First-principles data

YAg3P2S8 (C2/c), hole-type charge carriers; HSE06+SOC; Seebeck coefficient at 900 K and a carrier concentration of 1e+18 cm⁻³ 772 μV/K; Seebeck coefficient at 900 K and a carrier concentration of 1e+19 cm⁻³ 573 μV/K; Seebeck coefficient at 900 K and a carrier concentration of 1e+20 cm⁻³ 375 μV/K; Seebeck coefficient at 900 K and a carrier concentration of 1e+21 cm⁻³ 179 μV/K
germanium-III, electron transport; r²SCAN+SOC (remark: The undoped crystal's own electrons and holes change the coefficient by 10 μV/K or more up to 10¹⁸ per cm³ at 900 K, and the second set's often at heavier doping and lower temperature too. Those values hang on the gap, and on giving electrons and holes the same relaxation time. r2SCAN usually makes a gap too narrow. HSE06 gives these bands a gap of 0.93 eV); Seebeck coefficient at 900 K and a carrier concentration of 1e+18 cm⁻³ -329 μV/K; Seebeck coefficient at 900 K and a carrier concentration of 1e+19 cm⁻³ -365 μV/K; Seebeck coefficient at 900 K and a carrier concentration of 1e+20 cm⁻³ -223 μV/K; Seebeck coefficient at 900 K and a carrier concentration of 1e+21 cm⁻³ -127 μV/K
C2H9NO6P2 (P-1), electron transport; r²SCAN+SOC; Seebeck coefficient at 900 K and a carrier concentration of 1e+18 cm⁻³ -599 μV/K; Seebeck coefficient at 900 K and a carrier concentration of 1e+19 cm⁻³ -401 μV/K; Seebeck coefficient at 900 K and a carrier concentration of 1e+20 cm⁻³ -209 μV/K; Seebeck coefficient at 900 K and a carrier concentration of 1e+21 cm⁻³ -64 μV/K
ordered In0.25Al0.75N (Cm), hole-type charge carriers; HSE06+SOC; Seebeck coefficient at 900 K and a carrier concentration of 1e+18 cm⁻³ 760 μV/K; Seebeck coefficient at 900 K and a carrier concentration of 1e+19 cm⁻³ 562 μV/K; Seebeck coefficient at 900 K and a carrier concentration of 1e+20 cm⁻³ 364 μV/K; Seebeck coefficient at 900 K and a carrier concentration of 1e+21 cm⁻³ 178 μV/K
CaMgIn4S8 (R3m), electrons; HSE06+SOC; Seebeck coefficient at 900 K and a carrier concentration of 1e+18 cm⁻³ -398 μV/K; Seebeck coefficient at 900 K and a carrier concentration of 1e+19 cm⁻³ -209 μV/K; Seebeck coefficient at 900 K and a carrier concentration of 1e+20 cm⁻³ -72 μV/K
clinopyroxene zinc metasilicate, electron transport; r²SCAN+SOC; Seebeck coefficient at 900 K and a carrier concentration of 1e+18 cm⁻³ -528 μV/K; Seebeck coefficient at 900 K and a carrier concentration of 1e+19 cm⁻³ -331 μV/K; Seebeck coefficient at 900 K and a carrier concentration of 1e+20 cm⁻³ -150 μV/K
AuInS (P21/c), hole-type charge carriers; HSE06+SOC; Seebeck coefficient at 900 K and a carrier concentration of 1e+18 cm⁻³ 696 μV/K; Seebeck coefficient at 900 K and a carrier concentration of 1e+19 cm⁻³ 500 μV/K; Seebeck coefficient at 900 K and a carrier concentration of 1e+20 cm⁻³ 306 μV/K; Seebeck coefficient at 900 K and a carrier concentration of 1e+21 cm⁻³ 131 μV/K
SrYCuTe2Se (Cmcm), electrons; HSE06+SOC; Seebeck coefficient at 900 K and a carrier concentration of 1e+18 cm⁻³ -545 μV/K; Seebeck coefficient at 900 K and a carrier concentration of 1e+19 cm⁻³ -351 μV/K; Seebeck coefficient at 900 K and a carrier concentration of 1e+20 cm⁻³ -168 μV/K
fluorite-type mercuric fluoride, electron transport; HSE06+SOC; Seebeck coefficient at 900 K and a carrier concentration of 1e+18 cm⁻³ -501 μV/K; Seebeck coefficient at 900 K and a carrier concentration of 1e+19 cm⁻³ -305 μV/K; Seebeck coefficient at 900 K and a carrier concentration of 1e+20 cm⁻³ -130 μV/K
SrGa4O7 (C2/c), electrons; r²SCAN+SOC; Seebeck coefficient at 900 K and a carrier concentration of 1e+18 cm⁻³ -510 μV/K; Seebeck coefficient at 900 K and a carrier concentration of 1e+19 cm⁻³ -314 μV/K; Seebeck coefficient at 900 K and a carrier concentration of 1e+20 cm⁻³ -137 μV/K
ZnRh2O4 (Fd-3m), holes; r²SCAN+SOC (remark: The undoped crystal's own electrons and holes change the coefficient by 10 μV/K or more up to 10¹⁸ per cm³ at 900 K, and the second set's often at heavier doping and lower temperature too. Those values hang on the gap, and on giving electrons and holes the same relaxation time. r2SCAN usually makes a gap too narrow. HSE06 gives these bands a gap of 2.92 eV); Seebeck coefficient at 900 K and a carrier concentration of 1e+18 cm⁻³ 331 μV/K; Seebeck coefficient at 900 K and a carrier concentration of 1e+19 cm⁻³ 695 μV/K; Seebeck coefficient at 900 K and a carrier concentration of 1e+20 cm⁻³ 505 μV/K; Seebeck coefficient at 900 K and a carrier concentration of 1e+21 cm⁻³ 307 μV/K
CuHg2GaS4 (I-4), hole-type charge carriers; r²SCAN+SOC (remark: The undoped crystal's own electrons and holes change the coefficient by 10 μV/K or more up to 10¹⁸ per cm³ at 300 K, up to 10²⁰ at 600 K and up to 10²⁰ at 900 K, and the second set's often at heavier doping and lower temperature too. Those values, of which some even have their sign reversed, hang on the gap, and on giving electrons and holes the same relaxation time. r2SCAN usually makes a gap too narrow. HSE06 gives these bands a gap of 0.97 eV); Seebeck coefficient at 900 K and a carrier concentration of 1e+18 cm⁻³ -89 μV/K; Seebeck coefficient at 900 K and a carrier concentration of 1e+19 cm⁻³ -45 μV/K; Seebeck coefficient at 900 K and a carrier concentration of 1e+20 cm⁻³ 269 μV/K; Seebeck coefficient at 900 K and a carrier concentration of 1e+21 cm⁻³ 176 μV/K
YAgP2S6 (P-31c), electron transport; r²SCAN+SOC; Seebeck coefficient at 900 K and a carrier concentration of 1e+18 cm⁻³ -748 μV/K; Seebeck coefficient at 900 K and a carrier concentration of 1e+19 cm⁻³ -550 μV/K; Seebeck coefficient at 900 K and a carrier concentration of 1e+20 cm⁻³ -351 μV/K; Seebeck coefficient at 900 K and a carrier concentration of 1e+21 cm⁻³ -149 μV/K
Ni3Ti-type HfPt3, hole-type charge carriers; r²SCAN+SOC (remark: The undoped crystal's own electrons and holes change the coefficient by 10 μV/K or more up to 10²⁰ per cm³ at 300 K, up to 10²¹ at 600 K and up to 10²¹ at 900 K, and the second set's often at heavier doping and lower temperature too. Those values, of which some even have their sign reversed, hang on the overlap, and on giving electrons and holes the same relaxation time. HSE06 gives these bands no gap); Seebeck coefficient at 900 K and a carrier concentration of 1e+18 cm⁻³ -1 μV/K; Seebeck coefficient at 900 K and a carrier concentration of 1e+19 cm⁻³ -1 μV/K; Seebeck coefficient at 900 K and a carrier concentration of 1e+20 cm⁻³ 2 μV/K; Seebeck coefficient at 900 K and a carrier concentration of 1e+21 cm⁻³ 38 μV/K
Bi2Sn5S8 (P-3m1), electron transport; HSE06+SOC; Seebeck coefficient at 900 K and a carrier concentration of 1e+18 cm⁻³ 66 μV/K; Seebeck coefficient at 900 K and a carrier concentration of 1e+19 cm⁻³ 60 μV/K; Seebeck coefficient at 900 K and a carrier concentration of 1e+20 cm⁻³ -14 μV/K; Seebeck coefficient at 900 K and a carrier concentration of 1e+21 cm⁻³ -62 μV/K
SrCaS6 (C2), electrons; r²SCAN+SOC; Seebeck coefficient at 900 K and a carrier concentration of 1e+18 cm⁻³ -727 μV/K; Seebeck coefficient at 900 K and a carrier concentration of 1e+19 cm⁻³ -536 μV/K; Seebeck coefficient at 900 K and a carrier concentration of 1e+20 cm⁻³ -342 μV/K; Seebeck coefficient at 900 K and a carrier concentration of 1e+21 cm⁻³ -169 μV/K